Calculated properties

Formula & Space group & Functional & Result \\
\hline
Al1 Ga3 N4 & Cm & r2SCAN & mean force-constant self-term for Ga 309 N/m; mean force-constant self-term for Al 334 N/m; mean force-constant self-term for N 318 N/m \\
NaOH·H2O & Pbca & r2SCAN+rVV10 & mean force-constant self-term for Na 61 N/m; mean force-constant self-term for O 403 N/m; mean force-constant self-term for H 233 N/m \\